Within PBEsol, tetragonal PbLi2GeS4 (space group I-42m) (uniaxial [001] strain of -2.4%) is found to have a static dielectric constant of 40.4.